r2SCAN meta-GGA gives UCoAl4 (space group P-62m) a mean Bader basin volume (U) of 21.7 Å³, a mean Bader basin volume (Co) of 23.7 Å³ and a mean Bader basin volume (Al) of 13.3 Å³.
r2SCAN+U gives Co₂Na₉O₇ (space group No. 29) an energy above hull of 9 meV/atom and a density of 3.08 g/cm³.
vdW-DF-cx gives SnPtS2Se2 (space group P3m1) (remark: doubtful: it includes the strain energy of another functional's geometry) a formation energy of -0.4 eV per atom.
r2SCAN+U gives CoCa₂SbO₆ (space group No. 11) an electrons per atom (filled shells, O 2p) of 5.2 and a band centre from the valence band top (filled shells, O 2p) of -2.19 eV.
r2SCAN+rVV10 with HSE06 band edges predicts that a vertical InSe/CdI₂ heterostructure of monolayers (remark: this method failed a lab check: barrier for holes) has a hole barrier from the lower sheet into the upper of -0.211 eV.
r2SCAN+rVV10 gives AgSbH₂F₈ (space group No. 2) a hole mass (at 19° from [011]) of 37 m_e.
r2SCAN meta-GGA gives Hf₅ScN₃ (010) (space group No. 12) a surface energy of 2.3 J/m².
BEEF-vdW predicts that Ru₃MoGe₄ (space group No. 146) has a density of states within about 0.2 eV of the Fermi level of 0.727 states/eV per atom.